First-principles data

Sr3Ga3Al (space group C2/m) / r2SCAN / ε″ (interband, 3 eV) 12 / ε″ (interband, 5 eV) 4.5
Hf₂Ir₅Mn (space group Amm2) / BEEF-vdW (remark: doubtful: it includes the strain energy of another functional's geometry) / formation energy -0.67 eV per atom
CaMgGe2O6 (space group C2/c), at 300 K / r2SCAN / intragrain lattice thermal conductivity along a for a grain size of 100 nm 3.7 W/(m·K) / b-axis lattice thermal conductivity of a single 100 nm grain 3.2 W/(m·K) / c-axis κph within one 100 nm crystallite 5.5 W/(m·K)
Al₅₀N₅₀ glass, Ge at the Al position, site-to-site average / HSE06 (remark: this method missed its lab check in oxides; a learned potential made the glass) / vertical (Franck–Condon) 0 → +1 transition level above the VBM 0.44 eV / vertical charge transition level below the CBM, charge 0 to +1 3.09 eV / vertical (Franck–Condon) 0 → -1 transition level above the VBM 3.01 eV / vertical charge transition level below the CBM, charge 0 to -1 0.52 eV / vertical (Franck–Condon) -1 → 0 transition level above the VBM 0.98 eV / vertical charge transition level below the CBM, charge -1 to 0 2.57 eV